First-principles data

Task: estimate the r²SCAN result for Ca3PdSn3 (C2/m, No. 12).
Answer: cell volume per atom 27.1 A^3/atom

Task: estimate the r2SCAN+rVV10 shifted to the HSE06 gap result for TlSbBr4 (C2/c, No. 15).
Answer: refractive index n (λ → ∞) 2.24, electronic contribution to the dielectric constant 5.02, optical constant n at 589 nm 2.38, long-wavelength refractive-index anisotropy 0.217, Δn at 589 nm 0.284 and νd 12

Task: estimate the optB86b-vdW result for Ca2CuO2Cl (R-3m).
Answer: cell volume per atom 17.9 A^3/atom

Task: estimate the r²SCAN result for the (101) surface of Ti4CO (I41md).
Answer: γ_surf 2.12 J/m^2

Q: What does r2SCAN+rVV10 with HSE06 band edges give for Cr replacing Sn in BaAu2SnS4 (C2221, No. 20) (remark: further charges may be stable)?
A: The emission linewidth at 300 K for hole capture by the -1 charge state is 0.35 eV.

Task: estimate the r2SCAN+rVV10 with HSE06 band edges result for N replacing Te in In2Te2Se (Cc, No. 9) (under growth conditions most conducive to the defect, on the 4a site at (0.15, 0.28, 0.9)) (remark: further charges may be stable).
Answer: formation energy in the 0 charge state with the Fermi level at the valence band maximum 3.36 eV and formation energy in the -1 charge state with the Fermi level at the valence band maximum 3.60 eV

Task: estimate the r2SCAN+U result for MgFeIrO6 (P-31c, No. 163).
Answer: N(EF) 0.28 per eV per atom

Q: What does r²SCAN give for ScNb4Ru5 (P4/mmm)?
A: The orbital-resolved DOS at EF for Sc 3d (eV⁻¹ per Sc atom) is 0.18, the orbital-resolved DOS at EF for Nb 4d (eV⁻¹ per Nb atom) is 1.19 and the orbital-resolved DOS at EF for Ru 4d (eV⁻¹ per Ru atom) is 0.74.

Q: What does r2SCAN shifted to the HSE06 gap+SOC give for BaTlBi (P3m1, No. 156)?
A: The refractive index n (λ → ∞) is 5.58, the electronic contribution to the dielectric constant is 31.1, the optical constant n at 589 nm is 3.55, the long-wavelength refractive-index anisotropy is 2.142, the Δn at 589 nm is 0.011 and the direct absorption edge (α = 1 μm⁻¹) is 0.38 eV.

Q: What does r²SCAN give for Ga7As6P (I-4m2)?
A: The hole eff. mass (directional harmonic avg.) is 0.136 m_e.

Task: estimate the PET-OMat-S (machine-learned potential) result for AgAuPdSn (F-43m, No. 216).
Answer: lowest optical-branch frequency at the BZ center (negative for an imaginary mode) 83.29 1/cm

Task: estimate the r²SCAN result for CdGaPS (R3m, No. 160).
Answer: modulus of rigidity 34.3 GPa, Young's modulus 88.9 GPa, ν 0.30, calculated density 4.52 g/cm³, bulk modulus −V(∂P/∂V) 72.1 GPa and universal anisotropy index (5G_V/GR + KV/KR − 6) 0.71

Q: What does r²SCAN give for BaCa2LaRh (P4/mmm)?
A: The net magnetization is 0.10 μB/atom.

Task: estimate the AM05 result for YSc2InN4 (C2/m, No. 12).
Answer: calculated maximum gap around the Fermi energy 0.697 eV and calculated E_gap (HOMO-LUMO) 0.697 eV

Task: estimate the r2SCAN+rVV10 result for C16H15NO3S (P-1).
Answer: conduction-band effective mass 19.00 m_e

Task: estimate the r²SCAN result for Pt3V2Se8 (Pbam, No. 55).
Answer: main component Vzz of the EFG tensor at V -3.75 ×10²¹ V/m², EFG asymmetry parameter η at the V site 0.96, absolute value of the nuclear quadrupole coupling constant of vanadium 4.71 MHz and V NQR frequency ν_NQR (highest line) 0.910 MHz

Task: estimate the r2SCAN+rVV10 result for BiSn5Se7 (Cmcm, No. 63).
Answer: main component Vzz of the EFG tensor at Bi -9.53 ×10²¹ V/m², EFG asymmetry parameter η at the Bi site 0.47, absolute value of the nuclear quadrupole coupling constant of bismuth 97.2 MHz and Bi NQR frequency ν_NQR (highest line) 15.9 MHz

Task: estimate the r²SCAN result for La5CuGa4 (P4/mmm, No. 123).
Answer: modulus of rigidity 15.9 GPa, Young's modulus 43.5 GPa, ν 0.37, calculated density 6.54 g/cm³, bulk modulus −V(∂P/∂V) 52.9 GPa and universal anisotropy index (5G_V/GR + KV/KR − 6) 14

Q: What does HSE give for HgVSeS (R3m, No. 160)?
A: The calculated electronic band gap is 0.00 eV.

Q: What does r²SCAN give for Ra2LaPtO6 (Fm-3m)?
A: The interband ε2 at 0.5 eV is 1.7, the interband ε2 at 0.75 eV is 0.37, the interband ε2 at 1 eV is 0.97, the interband ε2 at 1.25 eV is 1.3, the interband ε2 at 1.5 eV is 2.7 and the interband ε2 at 2 eV is 0.72.

Q: What does r2SCAN+rVV10 with HSE06 band edges give for P on Se's site in ScSiSe3 (R-3)?
A: The (0/-1) acceptor level above the valence band is 1.00 eV and the (0/-1) acceptor level below the conduction band is 1.03 eV.

Task: estimate the r2SCAN+rVV10 with HSE06 band edges result for Nb replacing Hf in Ba2HfSe2S2 (I4/mmm, No. 139) (at the chemical potential limit most favorable to the defect) (remark: further charges may be stable).
Answer: formation energy with the Fermi level at midgap 0.02 eV

Q: What does GGA-PBEsol give for TiIr7 (Fm-3m, No. 225)?
A: The Poisson's ratio (Voigt–Reuss–Hill average) is 0.233, the isotropic aggregate VP is 5.699 km/s, the polycrystalline shear wave velocity is 3.364 km/s and the θD from elastic constants is 459.8 K.

Task: estimate the rVV10 result for In2Sb2S3Te3 (R-3m).
Answer: lowest optical-branch frequency at the BZ center (negative for an imaginary mode) -66.02 1/cm